Simulation summary

According to r2SCAN+SOC, SrAu2MgGe (space group Imm2, No. 44) has a cell volume of 220.2 Å³, a number of formula units Z of 2 and a volume per atom of 22.02 Å³. At the r2SCAN+rVV10 level, K2ZnCr4O14·2H2O (space group P-1) shows a cell volume V (Z = 1) of 350.5 Å³. According to r²SCAN, MgZnTi2O6 (space group R3, No. 146) has a cell volume (hexagonal axes) of 308.1 Å³ and a number of formula units Z of 3. At the MACE-MPA-0 (machine-learned potential) level, Bi2GaSbTe6 (space group Cm) shows a cell volume of 678.1 Å³ and a number of atoms in the cell of 20. At the EAM (force field) level, AgAl3 (space group Cmcm) shows a volume of the unit cell of 266.8 Å³, a number of formula units Z of 4 and a volume per atom of 16.67 Å³. At the PBEsol level, MgZn2F6 (space group P-31m) shows a volume of the unit cell of 100.7 Å³, a number of atoms in the cell of 9 and a volume per atom of 11.19 Å³. At the SevenNet-0 (machine-learned potential) level, KF2H (space group R-3m, No. 166) shows a unit cell volume (hexagonal axes) of 214.4 Å³, a number of atoms in the cell of 12 and a volume per atom of 17.86 Å³. According to PBEsol, LaYIn2O6 (space group P4/mmm, No. 123) has a unit-cell volume of 138.0 Å³ and a number of atoms in the cell of 10. At the r²SCAN level, Ga2BP3 (space group P3m1) shows a unit-cell volume of 104.0 Å³ and a number of atoms in the cell of 6. According to r²SCAN, Cs5AuSn4 (space group I-4, No. 82) has a conventional cell volume of 988.8 Å³ and a number of atoms in the cell of 20. According to r²SCAN, SnGeSi5C (space group I-4, No. 82) has a unit cell volume of 297.9 Å³ and a number of atoms in the cell of 16. According to r²SCAN, Cs3Au3As2 (space group R-3m, No. 166) has a conventional cell volume (hexagonal axes) of 812.9 Å³ and a number of atoms in the cell of 24. According to r²SCAN, ScPdAl2 (space group Cmcm, No. 63) has a cell volume V of 276.8 Å³ and a number of formula units Z of 4. According to vdW-DF-cx, ordered Ga0.5Al0.5As (space group Cm, No. 8) has a unit cell volume of 565.4 Å³, a number of atoms in the cell of 24 and a volume per atom of 23.56 Å³. At the SevenNet-l3i5 (machine-learned potential) level, MoRu2Al (space group Fm-3m) shows a cell volume (Z = 4) of 229.3 Å³. At the r²SCAN level, ZrTi6N7 (space group C2/m, No. 12) shows a cell volume V of 277.9 Å³, a number of atoms in the cell of 28 and a volume per atom of 9.926 Å³.